Simulation summary

hexagonal diamond Sn by LDA → unit cell volume 136.8 Å³, number of atoms in the cell 4
K2TlNpF8 (I-4m2) by r²SCAN → unit cell volume 422.2 Å³, number of formula units Z 2